Calculations on rhombohedral ZnHg2MgTe4 (space group No. 160) with HSE06 yield a volume of the unit cell (hexagonal axes) of 800.5 Å³, a number of atoms in the cell of 24 and a volume per atom of 33.35 Å³.

With r2SCAN, we obtain for tetragonal La5CSe4 (space group No. 79) a unit cell volume of 544.0 Å³ and a number of formula units Z of 2.

With PBEsol, we obtain for B8 AlP a volume of the conventional unit cell of 63.71 Å³ and a number of formula units Z of 2.

Calculations on Sc3CuAl2 (space group P4/mmm) with LDA yield a cell volume V of 105.1 Å³ and a number of atoms in the cell of 6.

Calculations on orthorhombic CoRh2Ta (space group No. 40) with r2SCAN (remark: doubtful: the cells may be in different spin or electronic states, so their differences needn't come from the stated change) yield a conventional cell volume of 217.7 Å³, a number of formula units Z of 4 and a volume per atom of 13.61 Å³.

With r2SCAN, we obtain for cubic AlIr4Nb (space group No. 216) a unit-cell volume (Z = 4) of 380.3 Å³ and a volume per atom of 15.85 Å³.

With r2SCAN+rVV10, we obtain for triclinic C10H10Cl6OZr (space group No. 2) a unit cell volume (Z = 2) of 770.0 Å³.

Calculations on triclinic VNbNiO6 (space group No. 1) with SevenNet-l3i5 (machine-learned potential) (remark: doubtful) yield a unit-cell volume of 109.0 Å³ and a number of atoms in the cell of 9.